Crystal	Space group	Case	Method	Volume [Å³ per atom]
In₂NbO₅	No. 62	-	r2SCAN	12.8
In3Al3P2Sb4	P3m1	at 1 GPa	MACE-MPA-0 (machine-learned potential)	28.9